Simulation summary

beta-Ni$_{2}$P$_{2}$O$_{7}$; GGA-PBEsol; cell volume: 227.3 Å³; number of formula units Z: 2
MnFeCo$_{4}$Ni$_{8}$ (Cm, No. 8); r²SCAN; unit cell volume: 304.4 Å³; number of formula units Z: 2; volume per atom: 10.87 Å³
CsK$_{2}$YNb$_{2}$O$_{8}$ (P-3m1, No. 164); SevenNet-l3i5 (machine-learned potential); unit cell volume: 272.1 Å³; number of formula units Z: 1
Ta$_{3}$W$_{2}$Pt$_{5}$ (P4/mmm, No. 123); GGA-PBEsol; unit cell volume: 155.9 Å³; number of atoms in the cell: 10